{"compound": "Cd3PbSe2S2", "space_group": "Pmm2", "method": "DFT-r2SCAN", "cell volume V (Z = 1) [Å³]": 236.1}
{"compound": "ZnCu2SiSe2Te2", "space_group": "C2", "method": "PBE0", "cell volume V (Z = 2) [Å³]": 384.1, "volume per atom [Å³]": 24.01}
{"compound": "t-hafnium dioxide", "method": "rev-vdW-DF2", "cell volume V [Å³]": 65.26, "number of formula units Z": 2}
{"compound": "Bi2O2Te", "space_group": "I4/mmm", "method": "DFT-PBEsol", "cell volume V (Z = 2) [Å³]": 198.8, "volume per atom [Å³]": 19.88}
{"compound": "GaZn2AgSe4", "space_group": "Fmm2", "method": "DFT-HSE06", "cell volume V (32 atoms) [Å³]": 769.7}
{"compound": "ordered Ba0.5Sr0.5Pt", "space_group": "Amm2", "method": "DFT-r2SCAN", "cell volume V (8 atoms) [Å³]": 224.2}
{"compound": "hcp Mg", "space_group": "P63/mmc", "method": "DFT (LDA)", "cell volume V (2 atoms) [Å³]": 43.28, "volume per atom [Å³]": 21.64}
{"compound": "zinc-blende CdSe", "space_group": "F-43m", "method": "DFT-PBEsol", "cell volume V [Å³]": 225.8, "number of formula units Z": 4}
{"compound": "In3Ag6Nb2Ta", "space_group": "Cmmm", "method": "r²SCAN+D3(BJ)+SOC", "cell volume V [Å³]": 434.6, "number of atoms in the cell": 24, "volume per atom [Å³]": 18.11}
{"compound": "ordered Ga0.2Al0.8As", "space_group": "R3m", "method": "PET-MAD-S 1.6 (machine-learned potential)", "cell volume V (hexagonal axes, 30 atoms) [Å³]": 686.8}
{"compound": "MnPd2PtNi4", "space_group": "P4/mmm", "method": "DFT-PBEsol", "cell volume V [Å³]": 99.44, "number of formula units Z": 1}
{"compound": "Ru2YP2", "space_group": "I4/mmm", "method": "DFT-PBE", "cell volume V [Å³]": 157.3, "number of formula units Z": 2}
{"compound": "NbTaAg2O6", "space_group": "C2", "method": "SevenNet-l3i5 (machine-learned potential)", "cell volume V [Å³]": 338.4, "number of formula units Z": 2}
{"compound": "ZrTa2N", "space_group": "P4/nmm", "method": "DFT-r2SCAN", "cell volume V [Å³]": 123.1, "number of atoms in the cell": 8}
{"compound": "NiV3Nb2", "space_group": "R-3m", "method": "PET-OMat-S (machine-learned potential)", "cell volume V (hexagonal axes) [Å³]": 265.2, "number of atoms in the cell": 18}
{"compound": "Zr2Ni6Zn", "space_group": "C2/m", "method": "DFT-r2SCAN", "cell volume V [Å³]": 233.5, "number of atoms in the cell": 18}
{"compound": "TiNi4Ga3", "space_group": "I4/mmm", "method": "DFT-r2SCAN", "cell volume V [Å³]": 195.0, "number of atoms in the cell": 16}
{"compound": "CuAg2In", "space_group": "I4/mmm", "method": "DFT-HSE06", "cell volume V [Å³]": 138.2, "number of atoms in the cell": 8}
{"compound": "PtFe2B3", "space_group": "Cmcm", "method": "DFT-PBE", "remark": "not the ground state", "cell volume V (Z = 4) [Å³]": 214.3}
{"compound": "Al2PAs", "space_group": "P3m1", "method": "DFT-PBEsol", "cell volume V [Å³]": 86.60, "number of formula units Z": 1, "volume per atom [Å³]": 21.65}
{"compound": "Sn2Ge5Si", "space_group": "P3m1", "method": "DFT-PBEsol", "cell volume V [Å³]": 202.2, "number of atoms in the cell": 8, "volume per atom [Å³]": 25.27}
{"compound": "La3TlZn2", "space_group": "P-3m1", "method": "DFT-PBEsol", "cell volume V (Z = 1) [Å³]": 161.1}
{"compound": "Mo2Ca3O7", "space_group": "I4/mmm", "method": "CHGNet 0.3.0 (machine-learned potential)", "cell volume V (Z = 2) [Å³]": 324.5, "volume per atom [Å³]": 13.52}
{"compound": "CdTc2Ti3", "space_group": "P4/mmm", "method": "DFT-r2SCAN", "cell volume V [Å³]": 96.84, "number of atoms in the cell": 6}